Computed values

| Compound | Symmetry | Case | Functional | Result |
|---|---|---|---|---|
| Al1 O9 Sr3 Ta1 Zr1 | No. 156 | - | r2SCAN meta-GGA | shear modulus 104 GPa; Young's modulus 260 GPa |
| Co1 Hf3 Ni2 | No. 123 | - | r2SCAN meta-GGA | sizes of spin moments (with spin-orbit coupling, Co) 1.47 μB; net spin moment (with spin-orbit coupling) 1.13 μB per formula unit |
| Rb3CdNp2O9 | P3m1 | - | r2SCAN+U | field gradient Vzz (Cd) -0.34 ×10²¹ V/m²; field gradient's asymmetry (Cd) 0.07 |
| Al1 Ba2 H7 | No. 15 | - | r2SCAN meta-GGA | electrons per atom (filled shells, Ba 5p) 6.0; band centre from the valence band top (filled shells, Ba 5p) -11.68 eV; electrons per atom (filled shells, Al 3p) 2.2; band centre from the valence band top (filled shells, Al 3p) -2.68 eV; electrons per atom (filled shells, H 1s) 1.4; band centre from the valence band top (filled shells, H 1s) -1.77 eV |
| InS | P-6m2 | - | r2SCAN + spin-orbit coupling | undoped Seebeck coefficient with scattering by density of states (900 K) -674 μV/K |
| Ca1 O8 S2 Sn1 | No. 164 | - | r2SCAN meta-GGA | hydrostatic bulk modulus 65.3 GPa |
| Ba2 Ga1 Mg6 Zn1 | No. 166 | - | r2SCAN meta-GGA | absorption of a small sphere in water (400 to 700 nm) 17 μm²/μm³; absorption of a small sphere in water (700 to 1350 nm) 3.8 μm²/μm³ |
| Cmc21 Zn2PN3(100) on Fm-3m HfO2(110) | - | - | r2SCAN+rVV10 | work of separation 1.42 J/m²; shortest distance across 1.94 Å; interface dipole 0.92 eV |
| F6 Fr2 Na1 Y1 | No. 225 | - | r2SCAN shifted to the HSE06 gap | onset of direct absorption at 10 per μm 9.34 eV; direct absorption at 589 nm 0.00 per μm; efficiency of an ideal solar cell 0.5 μm thick by direct absorption 0.0 % |
| FrAsSe3 | P21 | - | r2SCAN+rVV10 | electron mass (at 20° from the normal to the bc plane) 0.56 m_e; electron mass (along b) 0.76 m_e; electron mass (at 20° from c) 1.5 m_e |
| La2TeS | R-3m | - | r2SCAN+rVV10 | plasma frequency 2.21 eV; rms Fermi velocity 4.27 ×10⁵ m/s; resistivity times mean free path 45.2 ×10⁻¹⁶ Ω m²; lowest plasma frequency 1.22 eV; highest plasma frequency 2.57 eV; resistivity times mean free path along best axis 34.2 ×10⁻¹⁶ Ω m² |
| Ba3CaSn2O9 | P-3m1 | - | HSE06 hybrid DFT | computed gap of one spin 4.87 eV |
| Cu (111) [Fm-3m] grown on Nd2O2Se (0001) [P-3m1] | - | - | r2SCAN+rVV10 | shortest distance across 2.13 Å; interface dipole 1.49 eV |
| As1 In2 | No. 194 | - | MACE-MPA-0 (machine-learned potential) | lowest optical phonon at the zone centre (negative if imaginary) -61.71 cm⁻¹ |
| Co2 Ta1 | No. 227 | nonmagnetic calculation | OFR2 | density of states within about 0.2 eV of the Fermi level 1.528 states/eV per atom; energy relative to the ferromagnetic start 7.16 meV per Co atom |
| Mo1 Se1 | No. 139 | - | r2SCAN+rVV10 | density 7.15 g/cm³; energy above competing phases 368 meV/atom; cohesive energy 4.55 eV/atom; states at Fermi level 0.38 per eV per atom |
| PbFeO(BO3) | Pnma | - | r2SCAN+U | isotropic shear modulus 37.1 GPa; isotropic Young's modulus 95.0 GPa; isotropic Poisson's ratio 0.280; elastic constant C11 64.4 GPa; elastic constant C12 41.9 GPa; elastic constant C13 68.8 GPa |
| Al2 Mg3 N4 | No. 15 | (100) face | r2SCAN meta-GGA | surface energy 1.2 J/m2 |
| SrFe3(PO4)3 | Imma | - | r2SCAN+U | electron density of states mass 16 m_e; effective density of conduction states at 300 K 1.7e+21 per cm³; distance to the next conduction band of its spin 0.00 eV; hole mass 28 m_e; hole density of states mass 20 m_e; effective density of valence states at 300 K 2.2e+21 per cm³ |
| Ga2 O7 Si2 | No. 12 | - | HSE06 hybrid DFT | computed least direct gap 5.74 eV; computed band gap with spin-orbit coupling 5.74 eV |
| Bi1 Mg4 N1 Sb1 | No. 63 | - | r2SCAN meta-GGA | interband ε2 (0.5 eV) 33; interband ε2 (0.75 eV) 32; interband ε2 (1 eV) 12; interband ε2 (1.25 eV) 6.8; interband ε2 (1.5 eV) 3.6; interband ε2 (2 eV) 2.8 |
| alpha-quartz SiO2 | P3221 | interstitial Cu | r2SCAN with HSE06 band edges | unpaired electrons (charge +2) 1; unpaired electrons (charge +1) 0.00; unpaired electrons (charge -1) 0.00 |
| C14H15NO5 | No. 1 | - | r2SCAN+rVV10 | mean Bader charge (C) 0.35 e; mean Bader charge (H) 0.16 e; mean Bader charge (O) -1.24 e; mean Bader charge (N) -1.12 e |
| Br5 C1 Sc4 | No. 12 | - | r2SCAN+rVV10 | volume 22 Å³/atom |